First-principles data

formula & space group & functional & result \\
\hline
C$_{13}$H$_{16}$ClN$_5$O$_3$PtS & P$\bar{1}$, no. 2 & r²SCAN+rVV10 & nearest neighbours (Pt–N) 2.02 Å; nearest neighbours (Pt–Cl) 2.31 Å \\
AsHSe$_2$ & P$\bar{1}$, no. 2 & r²SCAN+rVV10 & nearest neighbours (H–Se) 1.47 Å; nearest neighbours (As–Se) 2.40 Å \\
La$_2$RhSi & Amm2, no. 38 & r2SCAN & nearest neighbours (Rh–Si) 2.51 Å; nearest neighbours (La–Rh) 2.97 Å; nearest neighbours (La–Si) 3.06 Å \\
Tb$_8$CrTe$_{13}$Cl & Cmc2$_1$, no. 36 & r²SCAN+rVV10 & nearest neighbours (Cr–Te) 2.69 Å; nearest neighbours (Tb–Cl) 2.79 Å; nearest neighbours (Tb–Te) 3.06 Å \\
CsCeF4 & Pnma & r²SCAN+U & nearest neighbours (Ce–F) 2.31 Å; nearest neighbours (Cs–F) 2.86 Å \\
Ce2TaIr4Si3 & P-4m2 & r2SCAN & nearest neighbours (Ir–Si) 2.41 Å; nearest neighbours (Ta–Ir) 2.53 Å; nearest neighbours (Ce–Ir) 3.17 Å \\
Cs$_3$U$_2$O$_7$ & Cmcm, no. 63 & r²SCAN+U & nearest neighbours (U–O) 1.92 Å; nearest neighbours (Cs–O) 3.11 Å \\
LiBiMnF$_6$ & P$\bar{3}$1c, no. 163 & r²SCAN+U & nearest neighbours (Li–F) 2.03 Å; nearest neighbours (Mn–F) 2.11 Å; nearest neighbours (Bi–F) 2.29 Å \\
La$_2$Ni$_3$GaSn$_4$ & P$\bar{4}$m2, no. 115 & r2SCAN & nearest neighbours (Ni–Sn) 2.51 Å; nearest neighbours (Ga–Sn) 2.68 Å; nearest neighbours (La–Sn) 3.37 Å \\
Mo2CuGa5 & Cmmm & r2SCAN & nearest neighbours (Ga–Ga) 2.58 Å; nearest neighbours (Mo–Cu) 2.63 Å; nearest neighbours (Mo–Ga) 2.63 Å \\
ordered Cd$_{0.25}$Zn$_{0.75}$S & P$\bar{4}$3m, no. 215 & r2SCAN & nearest neighbours (Zn–S) 2.35 Å; nearest neighbours (Cd–S) 2.51 Å \\
CsAuThSe$_3$ & Cmcm, no. 63 & r²SCAN+rVV10 & nearest neighbours (Au–Se) 2.59 Å; nearest neighbours (Th–Se) 2.91 Å; nearest neighbours (Cs–Se) 3.58 Å \\